When ScPdLaSe3 [P21/m, no. 11] is calculated with r2SCAN + SOC (remark: The undoped crystal's own electrons and holes change the coefficient by 10 μV/K or more up to 10²⁰ per cm³ at 300 K, up to 10²⁰ at 600 K and up to 10²⁰ at 900 K, and the second set's often at heavier doping and lower temperature too. Those values, of which some even have their sign reversed, hang on the overlap, and on giving electrons and holes the same relaxation time. r2SCAN can close a real gap. HSE06 gives these bands a gap of 0.21 eV), the S (undoped, τ ∝ 1/DOS, 300 K) is -50 μV/K, the S (undoped, τ ∝ 1/DOS, 600 K) is -65 μV/K and the S (undoped, τ ∝ 1/DOS, 900 K) is -70 μV/K.